DFT results

Crystal & Space group & System & Functional & Remark & Formation energy from the elements [eV/atom] \\
\hline
Al$_6$P$_5$As & Pmm2, no. 25 & - & PBEsol & - & -0.55 \\
Zn$_5$Ti & Cmmm, no. 65 & - & r2SCAN & - & -0.14 \\
Al$_7$P$_4$SbAs$_2$ & P1, no. 1 & - & BEEF-vdW & - & -0.51 \\
TaMo2C2 & P63cm & - & r2SCAN & - & -0.33 \\
WLiAgO$_4$ & I$\bar{4}$, no. 82 & - & r2SCAN & - & -1.87 \\
Ti2.5Sc2.5Ge3 & P63/mcm & random alloy & r2SCAN & - & -0.77 \\
La$_4$Se$_3$S$_3$ & Pmc2$_1$, no. 26 & - & N12 & - & -2.03 \\
Ni$_{10}$YLa & Pmmm, no. 47 & - & r2SCAN & - & -0.26 \\
NiRu$_2$Mo$_3$ & P$\bar{6}$m2, no. 187 & - & vdW-DF-cx & doubtful: it includes the strain energy of another functional's geometry & 0.08 \\
SnZn$_{16}$Si$_7$O$_{40}$ & Cm, no. 8 & - & r2SCAN & - & -1.78 \\
TiGaAcBaO$_6$ & F$\bar{4}$3m, no. 216 & - & r2SCANh & - & -3.21 \\
Y$_2$CaSe$_4$ & Pnma, no. 62 & - & r2SCAN+rVV10 & - & -2.24 \\